The 119Sn nuclear gamma resonance (NGR) spectrum of Cr1 Mn1 Ni4 Sn2 in R-3m was studied in r²SCAN, where its Sn isomer shift relative to CaSnO3 or SnO2 equals 1.25 mm/s, its quadrupole splitting ΔEQ of Sn equals -0.01 mm/s, its principal component of the electric field gradient at the tin site equals 0.146 ×10²¹ V/m² and its asymmetry parameter of the electric field gradient at Sn equals 0.00. The 119Sn Mössbauer spectrum of Sc5Sn2Bi in I4/mcm was studied in r²SCAN, where its Sn isomer shift relative to CaSnO3 or SnO2 equals 1.81 mm/s, its quadrupole splitting ΔEQ of Sn equals -0.85 mm/s, its principal component of the electric field gradient at the tin site equals 9.75 ×10²¹ V/m² and its asymmetry parameter of the electric field gradient at Sn equals 0.58. Within r²SCAN, the 119Sn nuclear gamma resonance (NGR) spectrum of Au1 Pd3 Sn2 in P-3m1 is found to have a Sn isomer shift relative to CaSnO3 or SnO2 of 1.71 mm/s, a quadrupole splitting ΔEQ of Sn of -0.70 mm/s, a principal component of the electric field gradient at the tin site of 8.44 ×10²¹ V/m² and an asymmetry parameter of the electric field gradient at Sn of 0.00. The 119Sn Mössbauer spectrum of KNaSnF6 in Pna21 was studied in r²SCAN, where its Sn isomer shift relative to CaSnO3 or SnO2 equals -0.28 mm/s, its quadrupole splitting ΔEQ of Sn equals 0.13 mm/s, its principal component of the electric field gradient at the tin site equals -1.61 ×10²¹ V/m² and its asymmetry parameter of the electric field gradient at Sn equals 0.19. The 119Sn Mössbauer spectrum of La3Al4Sn2 in P-62m was studied in r²SCAN, where its Sn isomer shift relative to CaSnO3 or SnO2 equals 1.93 mm/s, its quadrupole splitting ΔEQ of Sn equals 1.48 mm/s, its principal component of the electric field gradient at the tin site equals -17.9 ×10²¹ V/m² and its asymmetry parameter of the electric field gradient at Sn equals 0.00. Within r2SCAN+rVV10, the 119Sn Mössbauer spectrum of In5SnBi2 in Pbam is found to have a Sn isomer shift relative to CaSnO3 or SnO2 of 2.93 mm/s, a quadrupole splitting ΔEQ of Sn of -0.37 mm/s, a principal component of the electric field gradient at the tin site of 4.41 ×10²¹ V/m² and an asymmetry parameter of the electric field gradient at Sn of 0.05. The 119Sn nuclear gamma resonance (NGR) spectrum of Ba1 Li2 Se4 Sn1 in I-42m was studied in r2SCAN+rVV10, where its Sn isomer shift relative to CaSnO3 or SnO2 equals 1.52 mm/s, its quadrupole splitting ΔEQ of Sn equals 0.02 mm/s, its principal component of the electric field gradient at the tin site equals -0.28 ×10²¹ V/m² and its asymmetry parameter of the electric field gradient at Sn equals 0.00. The 119Sn nuclear gamma resonance (NGR) spectrum of Mn1 Ru1 Sn4 in I4/mcm was studied in r²SCAN, where its Sn isomer shift relative to CaSnO3 or SnO2 equals 2.02 mm/s, its quadrupole splitting ΔEQ of Sn equals 0.85 mm/s, its principal component of the electric field gradient at the tin site equals -9.51 ×10²¹ V/m² and its asymmetry parameter of the electric field gradient at Sn equals 0.71. Within r²SCAN, the 119Sn nuclear gamma resonance (NGR) spectrum of Rh2 Sn1 Sr2 in C2/c is found to have a Sn isomer shift relative to CaSnO3 or SnO2 of 1.79 mm/s, a quadrupole splitting ΔEQ of Sn of 0.78 mm/s, a principal component of the electric field gradient at the tin site of -9.37 ×10²¹ V/m² and an asymmetry parameter of the electric field gradient at Sn of 0.15. Within r²SCAN, the 119Sn nuclear gamma resonance (NGR) spectrum of Au2 Mg7 Sn1 in I4/mmm is found to have a Sn isomer shift relative to CaSnO3 or SnO2 of 1.96 mm/s, a quadrupole splitting ΔEQ of Sn of 0.19 mm/s, a principal component of the electric field gradient at the tin site of -2.23 ×10²¹ V/m² and an asymmetry parameter of the electric field gradient at Sn of 0.00. Within r2SCAN+rVV10, the 119Sn nuclear gamma resonance (NGR) spectrum of tin(IV) selenide (SnSe2) in R-3m is found to have a Sn isomer shift relative to CaSnO3 or SnO2 of 1.34 mm/s, a quadrupole splitting ΔEQ of Sn of -0.01 mm/s, a principal component of the electric field gradient at the tin site of 0.092 ×10²¹ V/m² and an asymmetry parameter of the electric field gradient at Sn of 0.00. Within r²SCAN, the 119Sn nuclear gamma resonance (NGR) spectrum of Hf1 Ru1 Sn1 in P-62m is found to have a Sn isomer shift relative to CaSnO3 or SnO2 of 1.48 mm/s, a quadrupole splitting ΔEQ of Sn of -1.37 mm/s, a principal component of the electric field gradient at the tin site of 16.5 ×10²¹ V/m² and an asymmetry parameter of the electric field gradient at Sn of 0.08.